Calculated properties

Fe2IrAl in F-43m by r2SCAN+SOC => orbital moment of Ir for a-axis magnetisation 0.046 μ_B, orbital moment of Al for a-axis magnetisation 0.005 μ_B
Pt(001) on MoO3(100) (molybdite structure) by r2SCAN+rVV10 (remark: this method failed a lab check: a work of adhesion's change between two substrates) => W_sep 0.69 J/m2, metal–substrate work of adhesion W_a (not exceeding 2σ_metal) 0.69 J/m2, Young–Dupré contact angle 137 °
Zr2S3Te in P3m1 by r2SCAN+rVV10 (remark: without LO-TO splitting) => highest optical phonon frequency at Γ 329 cm-1
MgIrSn3 in C2/m by DFT-r2SCAN => color coordinate L* 79, a* (CIELAB colour) 1, b* coordinate in CIELAB colour space 0.00, chroma (C*_ab) 1
TiTaRe2 in Pmmm by SevenNet-l3i5 (machine-learned potential) => volume per atom 16 Å3/atom
RaSrBr4 in R-3m by r2SCAN+rVV10 shifted to the HSE06 gap => long-wavelength index of refraction 1.79, electronic dielectric constant 3.20, index of refraction at 589 nm 1.82, double refraction at long wavelengths 0.001, birefringence (λ = 589 nm) 0.001, Abbe value 36
K2Pt in Fm-3m, free carriers (electrons) by r2SCAN+SOC (remark: The undoped crystal's own electrons and holes change the coefficient by 10 μV/K or more up to 10¹⁸ per cm³ at 900 K, and the second set's often at heavier doping and lower temperature too. Those values hang on the gap, and on giving electrons and holes the same relaxation time. HSE06 gives these bands a gap of 1.79 eV) => largest ratio of power factor to scattering time at 300 K 12 ×10¹⁰ W/(m K² s), largest ratio of power factor to scattering time at 600 K 33 ×10¹⁰ W/(m K² s), largest ratio of power factor to scattering time at 900 K 63 ×10¹⁰ W/(m K² s)
Ti2MoSn in P4/mmm by DFT-r2SCAN => DOS(E_F) (with SOC) 0.56 per eV per atom